Crystal & Space group & Theory & Spin magnetisation [T] \\
\hline
Sc2Ni3Pt3 & Pmmm & r2SCAN + spin-orbit coupling & 0.13 \\
Co$_{3}$Ni$_{4}$Pt$_{4}$ & Immm & r2SCAN + spin-orbit coupling & 0.92 \\